Calculated properties

Task: estimate the PET-OMAD-S+D3(BJ) (machine-learned potential) result for Ag1 H4 N1 Se4 W1 (I-4, no. 82).
Answer: unit cell volume 361.8 Å³ and number of formula units Z 2

Task: estimate the SevenNet-0 (machine-learned potential) result for O8 Si2 Sn1 Ti1 (Imm2, no. 44).
Answer: unit cell volume 235.4 Å³ and number of formula units Z 2

Task: estimate the DFT (LDA) result for Ag6Cu (R-3).
Answer: unit cell volume (hexagonal axes, 21 atoms) 324.7 Å³ and volume per atom 15.46 Å³

Q: What does TPSS give for the Ba-Sr-Pd compound BaSr3Pd (Pm-3m, no. 221)?
A: The unit cell volume is 231.5 Å³, the number of formula units Z is 1 and the volume per atom is 46.29 Å³.

Q: What does DFT-r2SCAN give for Fe5Co4Ge (iron cobalt germanide) (R-3m, no. 166)?
A: The unit cell volume (hexagonal axes, 30 atoms) is 343.5 Å³.

Task: estimate the DFT-r2SCAN result for La2MnPt4Si3 (P-4m2).
Answer: unit cell volume 186.3 Å³ and number of formula units Z 1

Q: What does rVV10 give for C18H10Cl2N2 (P2_1/c, no. 14)?
A: The unit cell volume is 646.0 Å³ and the number of formula units Z is 2.

Task: estimate the DFT-r2SCAN result for LaIrSi (lanthanum iridium silicide) (I4_1md, no. 109).
Answer: unit cell volume 261.5 Å³ and number of formula units Z 4

Q: What does DFT-r2SCAN give for the Ni-Au-In compound NiAuIn2 (Fm-3m, no. 225)?
A: The unit cell volume (Z = 4) is 281.1 Å³.

Task: estimate the r2SCAN+rVV10 result for KPdI3 (potassium palladium iodide) (P2/m, no. 10).
Answer: unit cell volume (Z = 2) 409.6 Å³

Q: What does DFT-HSE06 give for Ag2CdSiS4 (Pmn21)?
A: The unit cell volume is 360.2 Å³ and the number of atoms in the cell is 16.

Q: What does DFT-PBEsol give for beta-AgI (P63mc)?
A: The unit cell volume (4 atoms) is 134.2 Å³.

Q: What does DFT-PBEsol give for fergusonite LaNbO4 (C2/c)?
A: The unit cell volume (Z = 4) is 325.1 Å³.

Q: What does DFT-r2SCAN give for Ba2CmRuO6 (Fm-3m, no. 225)?
A: The unit cell volume is 603.6 Å³ and the number of atoms in the cell is 40.

Q: What does PET-OMat-S (machine-learned potential) give for the Ru-Al compound RuAl3 (R-3m, no. 166)?
A: The unit cell volume (hexagonal axes, 12 atoms) is 185.2 Å³ and the volume per atom is 15.44 Å³.

Q: What does DFT-PBE give for B3 C1 Nb2 Ta2 (Cmcm, no. 63)?
A: The unit cell volume is 366.1 Å³, the number of formula units Z is 4 and the volume per atom is 11.44 Å³.

Q: What does rev-vdW-DF2 give for the Ta-Zn-Ga compound TaZnGa2 (P4/mmm, no. 123)?
A: The unit cell volume is 61.95 Å³ and the number of atoms in the cell is 4.

Task: estimate the DFT-PBEsol result for the La-Bi compound La2Bi (I4/mmm, no. 139).
Answer: unit cell volume 392.4 Å³, number of formula units Z 4 and volume per atom 32.70 Å³

Q: What does EAM (force field) give for the Au-Cu compound AuCu5 (Cmmm, no. 65)?
A: The unit cell volume is 152.9 Å³ and the number of formula units Z is 2.

Q: What does DFT-PBEsol give for lithium hexafluorosilicate (P321, no. 150)?
A: The unit cell volume is 266.6 Å³ and the number of atoms in the cell is 27.

Task: estimate the r2SCANh result for zinc phosphorus trisulfide (C2/m, no. 12).
Answer: unit cell volume (Z = 2) 415.2 Å³

Task: estimate the DFT-HSE06 result for CsAg2F3 (Immm).
Answer: unit cell volume (Z = 2) 239.2 Å³

Task: estimate the DFT-r2SCAN result for Ce2PuO6 (P-3m1).
Answer: unit cell volume (Z = 1) 119.7 Å³

Task: estimate the PBE+D3(BJ) result for rhombohedral antimony triiodide.
Answer: unit cell volume (hexagonal axes, Z = 6) 969.6 Å³

Task: estimate the DFT-r2SCAN result for TaNb3P4 (C2/m).
Answer: unit cell volume 261.0 Å³ and number of formula units Z 2

Q: What does DFT-r2SCAN give for Fe2NiPtN (iron nickel platinum nitride) (P4/mmm, no. 123)?
A: The unit cell volume (Z = 1) is 56.35 Å³.

Q: What does DFT-r2SCAN give for B3 H1 Zr2 (R-3m, no. 166)?
A: The unit cell volume (hexagonal axes) is 358.9 Å³ and the number of atoms in the cell is 36.

Q: What does DFT-PBEsol give for zinc metaborate (Cccm, no. 66)?
A: The unit cell volume (Z = 4) is 230.6 Å³.

Q: What does DFT (LDA) give for InSn (P-6m2)?
A: The unit cell volume is 152.5 Å³ and the number of formula units Z is 3.

Task: estimate the PET-MAD-S 1.6 (machine-learned potential) result for the Sc-In-Ga-Sn compound Sc6In4GaSn (I4/mmm, no. 139).
Answer: unit cell volume (Z = 2) 518.8 Å³

Q: What does vdW-DF-cx give for L12 Pt3Sn (Pm-3m)?
A: The unit cell volume (4 atoms) is 65.45 Å³.

Q: What does DFT-PBE give for Co1 O1 Pd1 Se1 (R3m, no. 160)?
A: The unit cell volume (hexagonal axes) is 173.8 Å³ and the number of atoms in the cell is 12.